When BGe3Nb2Zr3 [Cmc21] is calculated with r2SCAN, the magnetic moment is 0.00 μB per formula unit.
When the Mn-Co-Ni compound Mn2CoNi3 [Cmmm] is calculated with PBEsol (remark: another spin order may be lower), the total magnetic moment per formula unit is 8.13 Bohr magnetons.
We ran r2SCAN on LiIr2SnGe2 [P63/mmc] and found that its magnetic moment per formula unit is 0.00 μB.
We ran PBEsol on the Pt-Co-Ni compound Pt2Co3Ni3 [P4mm] (remark: another spin order may be lower) and found that its magnetic moment is 7.98 μB per formula unit.
When LiVO3·H2O [P1] is calculated with r²SCAN+rVV10, the magnetic moment is 0.00 μB per formula unit.
When Ca(VO)2(PO4)2 [Fdd2] is calculated with HSE06 (remark: the magnetic order is undecided), the magnetic moment is 2.00 μB per formula unit.
We ran r²SCAN+U on the lithium vanadium chloride LiVCl3 [C2/m] and found that its magnetic moment is 0.00 μB/formula unit.
When the Zr-Ti-Zn compound ZrTiZn4 [F-43m] is calculated with BEEF-vdW, the magnetic moment is 2.39 μB per formula unit.
When GeS6Sc2Zn [P21/c] is calculated with r2SCAN, the magnetic moment is 0.00 μB per formula unit.
When the potassium sodium manganese oxide KNaMn2O4 [P21/m] is calculated with r²SCAN+rVV10, the magnetic moment is 0.00 μB per formula unit.
When the Mn-Ni-Ga compound MnNi6Ga [P-6m2] is calculated with r2SCAN (remark: another spin order may be lower), the total magnetic moment per formula unit is 6.77 μB.
When the strontium iridium antimonide SrIrSb [I41md] is calculated with r2SCAN, the net moment is 0.00 μB/formula unit.
We ran r2SCAN on Ho3N2 [P-3m1] (remark: 4f moments left out) and found that its total magnetic moment per formula unit is 0.00 μB.
We ran r²SCAN+rVV10 on Pd4Pb5 [R3m] and found that its total spin moment per formula unit is 0.00 μB.
We ran r²SCAN+rVV10 on the barium copper selenide BaCuSe2 [P21/c] and found that its magnetic moment is 0.00 μB per formula unit.
We ran r²SCAN+rVV10 on Y2Ni2S5 [Pnma] and found that its net moment is 0.00 μB/formula unit.
When the Nb-Au-Ni compound NbAu6Ni [P4/mmm] is calculated with WC (remark: doubtful: a missing or small moment may come from starting with too little spin, or none), the net magnetic moment is 0.00 μB/formula unit.
We ran r2SCAN on the Tb-Hg-Pb compound TbHgPb [P-62m] (remark: 4f moments left out) and found that its net moment per formula unit is 0.00 μB.
When S3SnTeV [P3m1] is calculated with r²SCAN+D3(BJ) (remark: another spin order may be lower), the net magnetic moment is 1.30 μB per formula unit.
When the strontium indium zirconium nitride SrIn2ZrN4 [P3m1] is calculated with r2SCAN, the total magnetic moment per formula unit is 0.00 μB.
We ran r²SCAN+rVV10 on the sodium tin selenide Na2Sn2Se3 [P-3m1] and found that its net magnetic moment is 0.00 μB/formula unit.
We ran r²SCAN+U on the sodium osmium vanadium oxide Na2OsVO6 [C2/m] and found that its magnetic moment is 0.00 μB/formula unit.
When MgZr2Cu3 [P-3m1] is calculated with PBE, the total magnetic moment is 0.00 μB per formula unit.
When N3O6Pu [R3m] is calculated with r²SCAN+U, the magnetic moment per formula unit is 0.00 μB.